First-principles data

MACE-MPA-0 (machine-learned potential) run on O₅SY₄ (space group P2₁2₁2) finished: cell volume (20 atoms) = 323.7 Å³, volume per atom = 16.18 Å³
MACE-MPA-0 (machine-learned potential) run on MoP (space group I41md) finished: unit cell volume = 110.6 Å³, number of atoms in the cell = 8, volume per atom = 13.82 Å³
r2SCAN run on Fe2Rh4InGa (space group P4/mmm) finished: volume of the conventional unit cell = 113.4 Å³, number of formula units Z = 1
r2SCAN run on HfTaW₂ (space group R3m) finished: volume of the conventional unit cell (hexagonal axes) = 659.9 Å³, number of atoms in the cell = 36
PBE+D3(BJ) run on OSb₂Se₂ (space group P4/nmm) finished: volume of the unit cell = 217.3 Å³, number of formula units Z = 2, volume per atom = 21.73 Å³
Hartree-Fock run on Ga2AlBP4 (space group P3m1) finished: unit cell volume = 152.3 Å³, number of atoms in the cell = 8, volume per atom = 19.04 Å³
HISS run on H₄KPo₄Rb₃ (space group Imm2) finished: volume of the conventional unit cell = 815.5 Å³, number of formula units Z = 2
LDA run on CMoNbSi (space group Pmm2) finished: conventional cell volume (4 atoms) = 52.62 Å³, volume per atom = 13.15 Å³
r2SCAN run on O₆RuSr₂Zr (space group I4/m) finished: cell volume (20 atoms) = 259.9 Å³
SevenNet-0 (machine-learned potential) run on HfO₆Sc₂Sr (space group Imm2) finished: cell volume V = 258.9 Å³, number of atoms in the cell = 20
GFN1-xTB (tight binding) run on N₄Ti₃V (space group Cmmm) finished: volume of the unit cell = 136.5 Å³, number of formula units Z = 2, volume per atom = 8.530 Å³
rev-vdW-DF2 run on Mo₂ReTe₈W (space group Pmm2) finished: unit cell volume (Z = 1) = 304.4 Å³, volume per atom = 25.37 Å³
r2SCAN run on VPd3Au2 (space group Cmmm) (remark: not the ground state) finished: unit cell volume = 187.6 Å³, number of formula units Z = 2
HSE06 run on MgSeO3 (space group C2/c) finished: volume of the conventional unit cell = 2218 Å³, number of formula units Z = 32
PBEsol run on CdSnSb2 (space group I-42d) finished: cell volume (16 atoms) = 543.0 Å³, volume per atom = 33.94 Å³
r2SCAN run on Fe2Ir2H (space group I4/mmm) finished: conventional cell volume = 111.7 Å³, number of atoms in the cell = 10
r2SCAN+rVV10 run on CsGaSiSe4 (space group I-4) finished: unit cell volume (Z = 2) = 430.6 Å³
r2SCAN run on FeMnSi (space group P6̄2m) finished: cell volume (9 atoms) = 108.9 Å³
r2SCAN+rVV10 run on K₂Te₅ (space group Cmcm) finished: conventional cell volume = 1028 Å³, number of atoms in the cell = 28
r2SCAN run on GdIn₃O₆ (space group P2₁2₁2₁) finished: volume of the unit cell = 1054 Å³, number of formula units Z = 8
LDA run on Co₃GaSc₂ (space group R3̄m) finished: volume of the conventional unit cell (hexagonal axes) = 237.4 Å³, number of atoms in the cell = 18
HSE06 run on HgSSeZn (space group R3m) finished: conventional cell volume (hexagonal axes) = 294.0 Å³, number of formula units Z = 3
PET-MAD-S 1.6 (machine-learned potential) run on HfWNb2N4 (space group P-6m2) finished: unit cell volume (Z = 1) = 85.73 Å³
PBEsol run on coloradoite (mercury telluride) finished: unit cell volume = 276.8 Å³, number of formula units Z = 4, volume per atom = 34.60 Å³